* AgCu$_{2}$GeF$_{8}$ [P-1]: HSE06 largest sphere-integrated Cu moment magnitude 0.43 μB
* FeAu$_{3}$O$_{6}$ [C2/m]: HSE06 largest sphere-integrated Fe moment magnitude 4.02 μB
* MnAm$_{2}$SbO$_{7}$ [Imma]: HSE06 largest sphere-integrated Am moment magnitude 5.37 μB, largest sphere-integrated Mn moment magnitude 3.51 μB, largest sphere-integrated O moment magnitude 0.11 μB
* AgPtF6 [C2/m]: HSE06 largest sphere-integrated Ag moment magnitude 0.62 μB
* potassium hexabromoiridate [C2/m]: HSE06 largest sphere-integrated Ir moment magnitude 0.62 μB
* RbCaCeCl$_{6}$ [P-31c]: HSE06 largest sphere-integrated Ce moment magnitude 0.98 μB
* Ba$_{2}$LaTi$_{3}$O$_{9}$ [Cmmm]: HSE06 largest sphere-integrated Ti moment magnitude 0.26 μB
* Na$_{4}$Ni$_{5}$(PO$_{4}$)$_{2}$(P$_{2}$O$_{7}$)$_{2}$ [P2$_{1}$/c]: HSE06 largest sphere-integrated Ni moment magnitude 1.74 μB
* Br5ClRb2W [Fmm2]: HSE06 largest sphere-integrated W moment magnitude 1.21 μB
* CuMgFeF$_{6}$ [P4$_{2}$nm]: HSE06 largest sphere-integrated Fe moment magnitude 3.47 μB, largest sphere-integrated Cu moment magnitude 0.82 μB
* Pa2AsON [P3m1]: HSE06 largest sphere-integrated Pa moment magnitude 0.34 μB
* CsCrSnCl$_{6}$ [P312]: HSE06 largest sphere-integrated Cr moment magnitude 2.76 μB
* Ni$_{3}$MnCr$_{2}$(PO$_{4}$)$_{6}$ [R3]: HSE06 largest sphere-integrated Cr moment magnitude 2.52 μB, largest sphere-integrated Mn moment magnitude 2.52 μB, largest sphere-integrated Ni moment magnitude 1.81 μB, largest sphere-integrated O moment magnitude 0.14 μB
* Ce$_{2}$Ti$_{2}$O$_{5}$Se$_{2}$ [I4/mmm]: HSE06 largest sphere-integrated Ce moment magnitude 0.95 μB
* Rb$_{3}$AgF$_{8}$ [P6$_{3}$mc]: HSE06 largest sphere-integrated F moment magnitude 0.42 μB, largest sphere-integrated Ag moment magnitude 0.20 μB
* Cs2Rb2PtO4 [C2/m]: HSE06 largest sphere-integrated Pt moment magnitude 0.71 μB, largest sphere-integrated O moment magnitude 0.36 μB